Calculations on monoclinic GeWS2Se2 [C2/m, No. 12] with rVV10 yield a unit cell volume of 265.9 Å³ and a number of formula units Z of 2. Calculations on triclinic In4CuSe6 [P1, No. 1] with r²SCAN yield a unit cell volume of 634.9 Å³ and a number of formula units Z of 2. With GGA-PBE, we obtain for Cr2MnP [I-42m] a unit cell volume (32 atoms) of 362.6 Å³. With PBE+D3(BJ), we obtain for trigonal In2Zn3O6 [P3m1, No. 156] a unit cell volume (Z = 1) of 142.6 Å³.